DFT results

Q: What does r²SCAN+SOC give for CsLi2Cl3 in P-4m2?
A: The cell volume V is 151.9 Å³ and the number of formula units Z is 1.